With r2SCAN, we obtain for AgCO3 (space group R-3c) (+1% biaxial strain in the (0001) plane) a density of states N(E) averaged over approximately E<sub>F</sub> ± 0.2 eV of 0.490 states/eV per atom, a strain energy E<sub>s</sub> of 0.758 meV/atom and an average in-plane normal stress (+ tensile, − compressive) of 1.244 GPa.
Calculations on a (001)-oriented surface of AuNi (space group P4/nmm) (film thickness 6.9 Å) with optPBE-vdW yield a density of states N(E) averaged over approximately E<sub>F</sub> ± 0.2 eV of 1.111 states/eV per atom, a spin polarization P close to the Fermi level of -66.03 % and a largest atomic spin magnetic moment of 0.557 μ_B.
With PBEsol, we obtain for DyLuO<sub>4</sub> (space group Cm) a density of states N(E) averaged over approximately E<sub>F</sub> ± 0.2 eV of 1.111 states/eV per atom, a spin polarization P close to the Fermi level of -100 % and a largest atomic spin magnetic moment of 4.831 μ_B.
Calculations on SnCu<sub>2</sub>Y<sub>2</sub> (space group Cmmm) with r2SCAN yield a density of states N(E) averaged over approximately E<sub>F</sub> ± 0.2 eV of 0.658 states/eV per atom, a Hill shear modulus of 33.08 GPa, a Hill Young's modulus E<sub>H</sub> of 87.02 GPa, a Voigt-Reuss-Hill Poisson ratio ν<sub>VRH</sub> of 0.315, a polycrystalline P-wave velocity of 4.303 km s⁻¹ and a polycrystalline transverse sound velocity of 2.235 km s⁻¹.
Calculations on Ni<sub>3</sub>Si (space group Pm-3m) with PBEsol yield a density of states N(E) averaged over approximately E<sub>F</sub> ± 0.2 eV of 0.553 states/eV per atom and an avg. Fermi velocity v<sub>F</sub> of 1.511 10⁵ m/s.
With r2SCAN, we obtain for the (100) surface of HfZr5N5 (space group C2/m) (4.8 Å film) a density of states N(E) averaged over approximately E<sub>F</sub> ± 0.2 eV of 0.526 states/eV per atom.
Calculations on Ti2SSe3 (space group Pm) with HSE06+D3(BJ) yield a density of states N(E) averaged over approximately E<sub>F</sub> ± 0.2 eV of 0.104 states/eV per atom.
With MS0, we obtain for ordered InSb<sub>0.75</sub>As<sub>0.25</sub> (space group P3m1) a density of states N(E) averaged over approximately E<sub>F</sub> ± 0.2 eV of 0.033 states/eV per atom.
With PBEsol, we obtain for AlBiPAs (space group P-4m2) a density of states N(E) averaged over approximately E<sub>F</sub> ± 0.2 eV of 0.222 states/eV per atom.
Calculations on UNiP2 (space group P4/nmm) (+1.5% biaxial strain in the (001) plane, other dimensions held) with r2SCAN yield a density of states N(E) averaged over approximately E<sub>F</sub> ± 0.2 eV of 0.683 states/eV per atom, a spin polarization P close to the Fermi level of 65.95 % and a largest atomic spin magnetic moment of 1.748 μ_B.
Calculations on Ca8Cu (space group Fm-3m) with TPSS (remark: doubtful) yield a density of states N(E) averaged over approximately E<sub>F</sub> ± 0.2 eV of 1.216 states/eV per atom.
Calculations on MgZr3N (space group Pm-3m) with LDA yield a density of states N(E) averaged over approximately E<sub>F</sub> ± 0.2 eV of 0.465 states/eV per atom, a Hill shear modulus of 77.81 GPa, a Hill Young's modulus E<sub>H</sub> of 197.8 GPa, an elastic stiffness constant C<sub>11</sub> of 258.0 GPa, an elastic stiffness constant C<sub>12</sub> of 86.54 GPa and an elastic stiffness constant C<sub>44</sub> of 72.95 GPa.